Calculations on rhombohedral NiO3V in R-3, No. 148 with r²SCAN+rVV10 yield a unit cell volume (hexagonal axes, 30 atoms) of 287.7 Å³ and a volume per atom of 9.590 Å³.

With r²SCAN+U+rVV10, we obtain for alpha-MnO2 a cell volume of 267.8 Å³, a number of atoms in the cell of 24 and a volume per atom of 11.16 Å³.

Calculations on cubic FeTi in Pm-3m, No. 221 with DFT-PBE yield a volume of the conventional unit cell of 25.83 Å³ and a number of atoms in the cell of 2.

Calculations on tetragonal BeHg3S4 in I-42m, No. 121 with r²SCANh yield a conventional cell volume of 356.1 Å³ and a number of atoms in the cell of 16.

Calculations on orthorhombic Cu2STe in Cmc21, No. 36 with optPBE-vdW yield a unit-cell volume (16 atoms) of 345.1 Å³.

Calculations on tetragonal ClNa3O4W in P4/nmm, No. 129 with vdW-DF-cx yield a unit-cell volume of 305.8 Å³, a number of formula units Z of 2 and a volume per atom of 16.99 Å³.

With r²SCAN+rVV10, we obtain for tetragonal LiNSr in P42/mmc, No. 131 a volume of the unit cell of 107.1 Å³ and a number of atoms in the cell of 6.

With DFT-r2SCAN, we obtain for Ga3N2As in P3m1 a unit cell volume of 88.60 Å³ and a number of atoms in the cell of 6.

Calculations on orthorhombic Ga2GeNa2S6 in Fdd2, No. 43 with BEEF-vdW yield a unit cell volume of 2174 Å³ and a number of atoms in the cell of 88.

With DFT-HSE06, we obtain for cubic AsBr3Sr3 in Pm-3m, No. 221 a cell volume (Z = 1) of 245.9 Å³.

With r²SCAN+rVV10, we obtain for Tl2SrTiSe4 in P21212 a unit-cell volume of 469.0 Å³ and a number of atoms in the cell of 16.

With DFT-PBE, we obtain for spinel Ni3O4 a unit-cell volume (Z = 8) of 538.3 Å³.

Calculations on orthorhombic AlAs3GaIn in Imm2, No. 44 with DFT-PBEsol yield a unit-cell volume (12 atoms) of 294.1 Å³.

With r²SCAN+U, we obtain for LiCrP2O7 in P21 a cell volume V (22 atoms) of 251.9 Å³.

Calculations on Bi2Te3-type In2Te3 in R-3m with rev-vdW-DF2 yield a volume of the unit cell (hexagonal axes, 15 atoms) of 462.7 Å³.

Calculations on rock-salt GaAs in Fm-3m with PET-OMat-S (machine-learned potential) yield a volume of the unit cell of 156.4 Å³ and a number of formula units Z of 4.

With DFT-r2SCAN, we obtain for cubic NSc3Y in Pm-3m, No. 221 a unit cell volume (Z = 1) of 100.2 Å³.

Calculations on ZrTi2Co6P6 in Fmmm with DFT-PBEsol (remark: doubtful: it relaxed to a cell whose proportions differ from the given one's by over 8%) yield a cell volume (Z = 4) of 719.1 Å³.

With PBE+rVV10L, we obtain for marcasite-type RuTe2 in Pnnm, No. 58 a unit-cell volume of 138.8 Å³, a number of formula units Z of 2 and a volume per atom of 23.14 Å³.

Calculations on D019 MoCo3 in P63/mmc with PET-OMat-S (machine-learned potential) yield a cell volume V of 91.48 Å³ and a number of formula units Z of 2.

With DFT-r2SCAN, we obtain for BaHg2Bi2 in P-3m1 a cell volume V (5 atoms) of 175.9 Å³.

With r²SCAN+U, we obtain for CaCuIrO5 in P-1 a unit cell volume of 189.4 Å³, a number of formula units Z of 2 and a volume per atom of 11.84 Å³.

Calculations on orthorhombic CaS2 in Immm, No. 71 with DFT-PBEsol yield a cell volume of 135.2 Å³ and a number of formula units Z of 2.

Calculations on tetragonal Cd4SSeTe2 in P-42m, No. 111 with DFT (LDA) yield a unit cell volume of 236.5 Å³ and a number of atoms in the cell of 8.